DFT results

Formula & Symmetry & measured & Theory & Remark & Debye temperature [K] \\
\hline
AlSb & F-43m & Debye temperature 292 K (zincblende, 300 K) & B3LYP & - & 303 \\
KO$_3$Ta & Pm$\bar{3}$m & Debye temperature 594 K (cubic perovskite, from elastic constants, low-temperature limit) & HSEsol & - & 633 \\
AsCNb$_2$ MAX phase & - & Debye temperature 520 K (211 MAX phase, calorimetric) & PBE0 & - & 594 \\
Ba4Ag3Ge20 & Pm-3n & Debye temperature 240 K (type-I clathrate, diffraction, single-crystal XRD ADPs) & r2SCANh & perhaps far from converged in the k-mesh & 245 \\